{"formula": "RbCuO", "sg": "Cmcm", "xc": "r2SCAN meta-GGA", "magnetization M [Bohr magnetons per atom]": 0.00}
{"formula": "GaHTi2", "sg": "I4/mcm", "xc": "r2SCAN+rVV10", "magnetization M [Bohr magnetons per atom]": 0.00}
{"formula": "HoIrSi", "sg": "Pnma", "xc": "DFT (PBE)", "remark": "4f moments left out", "magnetization M [Bohr magnetons per atom]": 0.00}
{"formula": "Cr2F6K", "sg": "P4mm", "xc": "r2SCAN+U", "magnetization M [Bohr magnetons per atom]": 0.78}
{"formula": "AlH2O5RbS", "sg": "Ama2", "xc": "r2SCAN meta-GGA", "magnetization M [Bohr magnetons per atom]": 0.00}
{"formula": "cotunnite-type Br2Pb", "xc": "rev-vdW-DF2", "magnetization M [Bohr magnetons per atom]": 0.00}
{"formula": "AgBr3Co", "sg": "R3c", "xc": "r2SCAN+U+rVV10", "magnetization M [Bohr magnetons per atom]": 0.00}
{"formula": "Ca2Zn", "sg": "Pnma", "xc": "r2SCAN+rVV10", "magnetization M [Bohr magnetons per atom]": 0.00}